[DFT-r2SCAN] orthorhombic IrLaC2 (space group Amm2): ΔEf = -0.39 eV per atom
[DFT-r2SCAN] tetragonal AlCo5Hf2B2 (space group P4/mbm): ΔEf = -0.55 eV per atom
[DFT-r2SCAN] cubic Ga7Pt3 (space group Im-3m): ΔEf = -0.56 eV per atom
[DFT-r2SCAN] HfWSi (space group Pnma): ΔEf = -0.66 eV per atom
[DFT (LDA)] Ag2GeS3 (space group Cmc21): ΔEf = -0.23 eV per atom [lab value: formation enthalpy -198 kJ/mol, or -0.342 eV/atom (298 K, EMF)]
[DFT-r2SCAN] MoPt2-type Ni2Cr: ΔEf = 0.01 eV per atom
[DFT-r2SCAN] tetragonal Sn5Fe13Th4 (space group P4/mbm): ΔEf = -0.23 eV per atom
[DFT-r2SCAN] rhombohedral Pd3Mg2P (space group R-3m): ΔEf = -0.64 eV per atom
[LAK] Ag3CuS2 (space group I41/amd): ΔEf = -0.23 eV per atom
[RPA] monoclinic osmium(VIII) oxide (space group C2/c), cell and ions relaxed in r2SCAN+rVV10: ΔEf = -0.88 eV per atom [lab value: formation enthalpy -394.1 kJ/mol, or -0.8169 eV/atom (yellow, 298 K)]
[DFT-r2SCAN] tetragonal ordered ZnS0.5Te0.25Se0.25 (space group I-4), superlattice period 1 + 1: ΔEf = -0.81 eV per atom
[rev-vdW-DF2] trigonal ordered InTe0.5Se0.5 (space group P-3m1): ΔEf = -0.37 eV per atom
[SCAN] trigonal Sn2HfSSe5 (space group P3m1) (remark: doubtful: it includes the strain energy of another functional's geometry): ΔEf = -0.78 eV per atom
[DFT-PBEsol] monoclinic Sn5Te7 (space group C2/m): ΔEf = -0.17 eV per atom
[DFT-HSE06] tetragonal TaMgN2 (space group I41/amd): ΔEf = -1.16 eV per atom
[DFT-HSE06] Au2CuIn (space group I4/mmm): ΔEf = -0.15 eV per atom
[PET-OMAD-S (machine-learned potential)] rhombohedral Al2Ga3N3Sb2 (space group R3m): ΔEf = -0.38 eV per atom
[DFT-r2SCAN] YxHf1−xNiAl (x = 0.762) (space group P-62m), random solid solution: ΔEf = -0.59 eV per atom
[DFT-r2SCAN] Ti2SnC MAX phase (space group P63/mmc): ΔEf = -0.80 eV per atom
[r2SCANh] trigonal barium metatantalate (space group P-31m): ΔEf = -3.28 eV per atom
[DFT-r2SCAN] half-Heusler RhUSb: ΔEf = -0.77 eV per atom
[DFT-r2SCAN] AgHg2InSeS3 (space group Cm): ΔEf = -0.38 eV per atom
[DFT-HSE06] tetragonal AgTiZr4 (space group P4/mmm) (remark: doubtful: it includes the strain energy of another functional's geometry): ΔEf = 0.03 eV per atom
[DFT-r2SCAN] orthorhombic MnYSi (space group Pnma): ΔEf = -0.66 eV per atom
[DFT-HSE06] orthorhombic ordered Al2Te0.5S2.5 (space group Imm2): ΔEf = -1.08 eV per atom
[optB86b-vdW] CdHg3Te4 (space group I-42m) (remark: doubtful: it includes the strain energy of another functional's geometry): ΔEf = -0.14 eV per atom
[DFT-HSE06] pseudo-hollandite Cr5TlSe8: ΔEf = -0.84 eV per atom
[r2SCAN+U] triclinic ScNi2GeO6 (space group P1): ΔEf = -2.03 eV per atom
[DFT-r2SCAN] tetragonal CaNaB4C4 (space group I422): ΔEf = -0.15 eV per atom
[DFT-r2SCAN] tetragonal Zn2SrGe2 (space group I4/mmm): ΔEf = -0.34 eV per atom
[DFT-r2SCAN] tetragonal Zn4Au3AgLa2 (space group P-4m2): ΔEf = -0.54 eV per atom
[r2SCAN+rVV10] monoclinic CuLaTe2 (space group P2/m): ΔEf = -1.13 eV per atom